formula; space group; system; functional; remark; result
TaPt2; Cmcm; -; MS-PBEl; doubtful: it includes the strain energy of another functional's geometry; E_form -0.79 eV/atom
2H-tin disulfide; -; P dopant on a S site (P_S); r2SCAN+rVV10 with HSE06 band edges; further charges may be stable; emission linewidth at 300 K for hole capture by the -1 charge state 0.34 eV
Ta2Nb5Pt; I4/mmm; -; DFT-r2SCAN; -; "hyperbolic spectral bandwidth Δ(ħω) 0.00 eV; ⟨ε_2^inter⟩ (800–2500 nm) 65"
Ba1 La2 O6 Zr1; R3, No. 146; -; DFT-r2SCAN; -; "harmonic mean of the directional hole effective masses 1.635 m0; Hill-averaged shear modulus G_H 38.43 GPa; Hill Young's modulus E_H 102.8 GPa; c11 205.8 GPa; c12 120.1 GPa"
Cu1 Sc1 Se2 Sn1 Te1; Cmcm, No. 63; -; DFT-r2SCAN; -; "copper 3d occupation number per atom 9.7; occupied Cu 3d band centre relative to the VBM -2.93 eV; scandium 3d occupation number per atom 1.7; occupied Sc 3d band centre relative to the VBM -3.05 eV; tin 5s occupation number per atom 1.9; occupied Sn 5s band centre relative to the VBM -6.56 eV"
O48 Si1 Sn8 Ti15; C2, No. 5; -; r2SCANh; -; theoretical band-gap energy 3.33 eV
SrO3; Aea2; Cl on O's site, site 8b at 0.12 0.14 0.62; r2SCAN with HSE06 band edges; further charges may be stable; "acceptor level (0/-1) above E_v 1.99 eV; acceptor level (0/-1) below E_c 2.49 eV"
ZnH4C4O4; C2; -; DFT-r2SCAN; -; "n for E ∥ (θ = 36° from z, φ = 180° from x) 1.510; refractive index for light polarized along the b axis 1.545; n for E ∥ (θ = 54° from z, φ = 0° from x) 1.638"
Al3 B1 C1; P63/mmc, No. 194; conduction electrons; r2SCAN+SOC; The undoped crystal's own electrons and holes change the coefficient by 10 μV/K or more up to 10¹⁹ per cm³ at 900 K, and the second set's often at heavier doping and lower temperature too. Those values hang on the gap, and on giving electrons and holes the same relaxation time. r2SCAN usually makes a gap too narrow. HSE06 gives these bands a gap of 0.99 eV; "maximum S²σ/τ at 600 K for abs(S) ≥ 100 μV/K 26 ×10¹⁰ W/(m K² s); maximum S²σ/τ at 900 K for abs(S) ≥ 100 μV/K 59 ×10¹⁰ W/(m K² s)"
Ga5 N2 P2 Sb1; R3m, No. 160; -; optB88-vdW; -; volume per atom 19.0 Å³/atom
Ga1 Y2; I4/mcm, No. 140; -; DFT-PBEsol; -; softest optical mode frequency at q = 0 (negative if unstable) -61.09 cm⁻¹
a-Ge0.24Se0.76; -; -; r2SCAN+rVV10; a learned potential made the glass; dens. 4.12 g/cm3
Bi1 La1 Na2 Se4; P2/m, No. 10; -; PET-MAD-S 1.6 (machine-learned potential); -; "Hill-averaged shear modulus G_H 22.26 GPa; Hill Young's modulus E_H 55.09 GPa; Poisson's ratio (Voigt–Reuss–Hill average) 0.237; longitudinal wave velocity of the polycrystalline aggregate 3.488 km s⁻¹; shear sound speed (polycrystalline) 2.047 km s⁻¹; Θ_D (elastic) 223.2 K"
Al3 N4 Y1; Cm, No. 8; native N interstitial (N_i), in the growth regime where the defect forms most readily; r2SCAN with HSE06 band edges; -; "defect formation energy at the valence band maximum (q = +3) -0.25 eV; defect formation energy at the valence band maximum (q = +2) 0.20 eV; defect formation energy at the valence band maximum (q = 0) 3.01 eV; defect formation energy at the valence band maximum (q = -1) 5.04 eV; defect formation energy at the valence band maximum (q = -2) 9.53 eV; defect formation energy at the valence band maximum (q = -3) 12.07 eV"
Au1 Ga5 La1; P4/mmm, No. 123; -; DFT-r2SCAN; -; "wavelength at the reflectance minimum 730 nm; reflectance at the dip 64 %"
Mg2Cd2SSe3; P3m1; -; PET-MAD-S 1.6+D3(BJ) (machine-learned potential); -; volume per atom 26.2 Å³/atom
La2 O1 Sc2; P4/mmm, No. 123; -; DFT-r2SCAN; -; "shear elastic modulus 45 GPa; modulus of elasticity in tension 109 GPa"
Ru2 Ta1 Yb1; P4/mmm, No. 123; -; DFT-r2SCAN; -; "unscreened Drude plasma energy 3.96 eV; lowest principal unscreened plasma frequency 3.67 eV; ħω of the lowest plasmon 11.65 eV; fraction of incident sunlight absorbed by an opaque specimen 45 %; luminous transmittance of a 10 nm thick film 19 %; hyperbolic spectral bandwidth Δ(ħω) 0.00 eV"
Ag5 Al5 Ca2; Pmmm, No. 47; -; DFT-r2SCAN; -; "reflectivity for light of wavelength 450 nm 58 %; reflectivity for light of wavelength 550 nm 56 %; reflectivity for light of wavelength 633 nm 54 %; reflectivity for light of wavelength 650 nm 53 %"
Ba2TiPbO6; Fm-3m; -; DFT-HSE06; doubtful: it includes the strain energy of another functional's geometry; E_form -2.45 eV/atom
Ge10 La7 Li8; Cmmm, No. 65; -; DFT-r2SCAN; -; "⟨q_Bader⟩(Li) 0.84 e; ⟨q_Bader⟩(La) 1.41 e; ⟨q_Bader⟩(Ge) -1.66 e"
MgC2; P42/mnm; -; DFT-r2SCAN; -; theoretical direct band gap 3.265 eV
Ba6IrBi2; P21/c; -; r2SCAN+rVV10; -; "net magnetization 0.028 T; DOS spin polarization at E_F 82 %"
C7H6ClNO5; P-1; -; r2SCAN+rVV10; -; "minimum H–O interatomic distance 0.97 Å; minimum C–H interatomic distance 1.08 Å; minimum C–O interatomic distance 1.22 Å; minimum O–N interatomic distance 1.22 Å; shortest C–C bond length 1.38 Å; minimum C–Cl interatomic distance 1.73 Å"